DFT results

barium strontium silicide (BaSrSi₂) in Pmc2₁, No. 26 by r2SCAN meta-GGA -> position of the reflectivity dip 540 nm, R at the reflectance dip 32 %